First-principles data

Q: What does r2SCAN give for NbWCo3Ni3 (space group Amm2)?
A: The cell volume V (16 atoms) is 185.2 Å³ and the volume per atom is 11.57 Å³.

Q: What does r²SCAN+rVV10 give for Ba4IrAuBr2 (space group P2/m)?
A: The cell volume V (8 atoms) is 286.2 Å³.

Task: estimate the HSE12 result for YZnGa (space group P63mc).
Answer: cell volume V 121.2 Å³ and number of formula units Z 2

Q: What does r2SCAN give for AcPdPbBi (space group P4/nmm)?
A: The volume of the unit cell (8 atoms) is 234.6 Å³.

Q: What does vdW-DF2 give for 2H-SnS2 (space group P-3m1)?
A: The volume of the unit cell (Z = 1) is 77.10 Å³.

Q: What does BEEF-vdW give for AlPSeZn (space group R3m)?
A: The unit cell volume (hexagonal axes) is 266.8 Å³ and the number of atoms in the cell is 12.

Q: What does LDA give for CsLiMoO4 (space group I-4)?
A: The volume of the conventional unit cell (Z = 2) is 263.3 Å³ and the volume per atom is 18.81 Å³.

Q: What does r²SCAN+rVV10 give for Hg3Na16Te8 (space group P4/mmm)?
A: The volume of the conventional unit cell is 796.2 Å³ and the number of atoms in the cell is 27.

Q: What does r²SCAN+rVV10 give for BaC2CaO6 (space group P21/m)?
A: The volume of the conventional unit cell is 261.6 Å³, the number of formula units Z is 2 and the volume per atom is 13.08 Å³.

Task: estimate the r²SCANh result for Ba2La2MgO12Ti3 (space group R-3m).
Answer: conventional cell volume (hexagonal axes, 60 atoms) 740.4 Å³

Task: estimate the BEEF-vdW result for Hf5Pt3 (space group P4/mmm).
Answer: volume of the unit cell 155.4 Å³ and number of formula units Z 1

Task: estimate the r²SCAN+U result for F8Mn3Pd (space group Cmmm).
Answer: volume of the conventional unit cell 320.9 Å³ and number of formula units Z 2

Task: estimate the HSE06 result for LaN2O4SrTaZr (space group Pc).
Answer: conventional cell volume (40 atoms) 538.8 Å³ and volume per atom 13.47 Å³

Task: estimate the rev-vdW-DF2 result for S2SeY2 (space group Immm).
Answer: unit cell volume (10 atoms) 271.0 Å³

Q: What does PBEsol give for Ge2Si4W3 (space group C2/m)?
A: The unit-cell volume (Z = 2) is 250.1 Å³ and the volume per atom is 13.89 Å³.

Task: estimate the rigid-ion Morse (force field) result for Ba6O8Zr (space group Fm-3m).
Answer: cell volume 1265 Å³ and number of formula units Z 4